First-principles data

[LDA] orthorhombic LaPd4Zn (space group Cmmm): cell volume = 205.9 Å³, number of formula units Z = 2
[r2SCAN] orthorhombic BaMn2O4(O2)2 (space group Fddd): unit cell volume = 1182 Å³, number of formula units Z = 8
[PBE] orthorhombic TbAsS (space group Pnma): unit cell volume (Z = 4) = 253.7 Å³, volume per atom = 21.14 Å³
[GFN1-xTB (tight binding)] hexagonal WMoS4 (space group P-6m2) (remark: doubtful: it relaxed to a cell whose proportions differ from the given one's by over 8%): unit cell volume = 103.8 Å³, number of formula units Z = 1, volume per atom = 17.30 Å³
[PET-OMat-S (machine-learned potential)] tetragonal BaMnPBi (space group I4/mmm): cell volume = 440.4 Å³, number of atoms in the cell = 16
[r2SCAN] monoclinic InCrO2 (space group C2/m): unit cell volume = 101.1 Å³, number of atoms in the cell = 8
[r2SCAN] ScZr2Sb (space group I-4): cell volume V = 745.6 Å³, number of formula units Z = 8
[r2SCAN] Ni6GaAl2 (space group P-3m1): unit-cell volume = 101.6 Å³, number of formula units Z = 1